DFT-r2SCAN gives Tl<sub>3</sub>TaSe<sub>6</sub> [P1] a magnetic moment of 0.00 μB/formula unit.